1. WOs3 in P6_3/mmc: DFT-r2SCAN absorption cross section per unit volume of a small sphere in water from 400 to 700 nm 8.0 μm²/μm³, absorption cross section per unit volume of a small sphere in water from 700 to 1350 nm 4.4 μm²/μm³
2. TaV6W5 in Immm: DFT-r2SCAN absorption cross section per unit volume of a small sphere in water from 400 to 700 nm 11 μm²/μm³, absorption cross section per unit volume of a small sphere in water from 700 to 1350 nm 5.2 μm²/μm³
3. Sr2CaPd4In3 in P-4m2: DFT-r2SCAN absorption cross section per unit volume of a small sphere in water from 400 to 700 nm 33 μm²/μm³, absorption cross section per unit volume of a small sphere in water from 700 to 1350 nm 5.9 μm²/μm³
4. Ca2RhCu2 in Immm: DFT-r2SCAN absorption cross section per unit volume of a small sphere in water from 400 to 700 nm 21 μm²/μm³, absorption cross section per unit volume of a small sphere in water from 700 to 1350 nm 5.7 μm²/μm³
5. YMgIn in P6_3/mmc: DFT-r2SCAN absorption cross section per unit volume of a small sphere in water from 400 to 700 nm 17 μm²/μm³, absorption cross section per unit volume of a small sphere in water from 700 to 1350 nm 6.6 μm²/μm³
6. CaPd2Ga3 in P6/mmm: DFT-r2SCAN absorption cross section per unit volume of a small sphere in water from 400 to 700 nm 25 μm²/μm³, absorption cross section per unit volume of a small sphere in water from 700 to 1350 nm 3.8 μm²/μm³
7. Y3MgZn8 in R3m: DFT-r2SCAN absorption cross section per unit volume of a small sphere in water from 400 to 700 nm 19 μm²/μm³, absorption cross section per unit volume of a small sphere in water from 700 to 1350 nm 3.9 μm²/μm³
8. Li2RhH4 in I4/mmm: DFT-r2SCAN absorption cross section per unit volume of a small sphere in water from 400 to 700 nm 45 μm²/μm³, absorption cross section per unit volume of a small sphere in water from 700 to 1350 nm 11 μm²/μm³
9. BaPdIn3 in Cmcm: DFT-r2SCAN absorption cross section per unit volume of a small sphere in water from 400 to 700 nm 23 μm²/μm³, absorption cross section per unit volume of a small sphere in water from 700 to 1350 nm 5.2 μm²/μm³
10. Ca2YInO in P4/mmm: DFT-r2SCAN absorption cross section per unit volume of a small sphere in water from 400 to 700 nm 19 μm²/μm³, absorption cross section per unit volume of a small sphere in water from 700 to 1350 nm 5.1 μm²/μm³
11. Hf2CrB6 in P6/mmm: DFT-r2SCAN absorption cross section per unit volume of a small sphere in water from 400 to 700 nm 13 μm²/μm³, absorption cross section per unit volume of a small sphere in water from 700 to 1350 nm 6.2 μm²/μm³
12. ScPdZn2 in Fm-3m: DFT-r2SCAN absorption cross section per unit volume of a small sphere in water from 400 to 700 nm 25 μm²/μm³, absorption cross section per unit volume of a small sphere in water from 700 to 1350 nm 6.7 μm²/μm³
13. ZrNiRhAl in F-43m: DFT-r2SCAN absorption cross section per unit volume of a small sphere in water from 400 to 700 nm 11 μm²/μm³, absorption cross section per unit volume of a small sphere in water from 700 to 1350 nm 7.3 μm²/μm³
14. TaFe2Rh in P4/mmm: DFT-r2SCAN absorption cross section per unit volume of a small sphere in water from 400 to 700 nm 7.4 μm²/μm³, absorption cross section per unit volume of a small sphere in water from 700 to 1350 nm 3.8 μm²/μm³
15. Ca2CuAu4Ga3 in P-4m2: DFT-r2SCAN absorption cross section per unit volume of a small sphere in water from 400 to 700 nm 25 μm²/μm³, absorption cross section per unit volume of a small sphere in water from 700 to 1350 nm 4.2 μm²/μm³
16. La2RhS in Cmcm: r2SCAN+rVV10 absorption cross section per unit volume of a small sphere in water from 400 to 700 nm 21 μm²/μm³, absorption cross section per unit volume of a small sphere in water from 700 to 1350 nm 6.7 μm²/μm³
17. Ti5Ir4In in P4/mmm: DFT-r2SCAN absorption cross section per unit volume of a small sphere in water from 400 to 700 nm 8.7 μm²/μm³, absorption cross section per unit volume of a small sphere in water from 700 to 1350 nm 3.9 μm²/μm³
18. Co3PtAl4 in P4/mmm: DFT-r2SCAN absorption cross section per unit volume of a small sphere in water from 400 to 700 nm 19 μm²/μm³, absorption cross section per unit volume of a small sphere in water from 700 to 1350 nm 7.8 μm²/μm³
19. Ba3Pt4In2 in C2/m: DFT-r2SCAN absorption cross section per unit volume of a small sphere in water from 400 to 700 nm 18 μm²/μm³, absorption cross section per unit volume of a small sphere in water from 700 to 1350 nm 7.7 μm²/μm³
20. Au5Sb4 in I4/m: r2SCAN+rVV10 absorption cross section per unit volume of a small sphere in water from 400 to 700 nm 13 μm²/μm³, absorption cross section per unit volume of a small sphere in water from 700 to 1350 nm 2.9 μm²/μm³
21. RhZn in C2/m: DFT-r2SCAN absorption cross section per unit volume of a small sphere in water from 400 to 700 nm 15 μm²/μm³, absorption cross section per unit volume of a small sphere in water from 700 to 1350 nm 4.0 μm²/μm³
22. Ni7SiAs2P2 in I4/mmm: DFT-r2SCAN absorption cross section per unit volume of a small sphere in water from 400 to 700 nm 15 μm²/μm³, absorption cross section per unit volume of a small sphere in water from 700 to 1350 nm 3.3 μm²/μm³
23. Cu6In in R-3: DFT-r2SCAN absorption cross section per unit volume of a small sphere in water from 400 to 700 nm 29 μm²/μm³, absorption cross section per unit volume of a small sphere in water from 700 to 1350 nm 1.4 μm²/μm³
24. Hf4AsTe5 in C2/m: r2SCAN+rVV10 absorption cross section per unit volume of a small sphere in water from 400 to 700 nm 18 μm²/μm³, absorption cross section per unit volume of a small sphere in water from 700 to 1350 nm 4.3 μm²/μm³
25. Ti6FeS2 in P-62m: DFT-r2SCAN absorption cross section per unit volume of a small sphere in water from 400 to 700 nm 13 μm²/μm³, absorption cross section per unit volume of a small sphere in water from 700 to 1350 nm 3.8 μm²/μm³
26. YNi2IrB in P4/mmm: DFT-r2SCAN absorption cross section per unit volume of a small sphere in water from 400 to 700 nm 15 μm²/μm³, absorption cross section per unit volume of a small sphere in water from 700 to 1350 nm 5.6 μm²/μm³
27. TaPd3Au4 in C2/m: DFT-r2SCAN absorption cross section per unit volume of a small sphere in water from 400 to 700 nm 11 μm²/μm³, absorption cross section per unit volume of a small sphere in water from 700 to 1350 nm 4.0 μm²/μm³
28. TaRu in Pmma: DFT-r2SCAN absorption cross section per unit volume of a small sphere in water from 400 to 700 nm 8.1 μm²/μm³, absorption cross section per unit volume of a small sphere in water from 700 to 1350 nm 3.5 μm²/μm³
29. Mg2Zn4Ga5 in Immm: DFT-r2SCAN absorption cross section per unit volume of a small sphere in water from 400 to 700 nm 5.0 μm²/μm³, absorption cross section per unit volume of a small sphere in water from 700 to 1350 nm 1.3 μm²/μm³
30. Au4InSn2Bi in I4/mmm: DFT-r2SCAN absorption cross section per unit volume of a small sphere in water from 400 to 700 nm 7.0 μm²/μm³, absorption cross section per unit volume of a small sphere in water from 700 to 1350 nm 1.6 μm²/μm³
31. SrInAl in Pnma: DFT-r2SCAN absorption cross section per unit volume of a small sphere in water from 400 to 700 nm 11 μm²/μm³, absorption cross section per unit volume of a small sphere in water from 700 to 1350 nm 3.8 μm²/μm³
32. Ca3AgSn in Cmcm: DFT-r2SCAN absorption cross section per unit volume of a small sphere in water from 400 to 700 nm 32 μm²/μm³, absorption cross section per unit volume of a small sphere in water from 700 to 1350 nm 5.9 μm²/μm³